Computed values

BiSbTe3 (C2/m, no. 12); PBE+D3(BJ); conventional cell volume 648.0 Å³; number of formula units Z 4; volume per atom 32.40 Å³
Ag2Nb3Se6Te (Amm2); DFT-r2SCAN; conventional cell volume 538.5 Å³; number of formula units Z 2; volume per atom 22.44 Å³